Computed values

- ZnHfMoO₆ (space group Pbcn): DFT (r2SCAN) formation energy from the elements -2.56 eV per atom
- AlSb (110)/AgAlTe₂ (110) heterointerface: r2SCAN+rVV10 with HSE06 band edges (remark: not checked against measurements) valence-band offset (film minus the substrate) 0.49 eV, conduction-band offset (film minus the substrate) 0.08 eV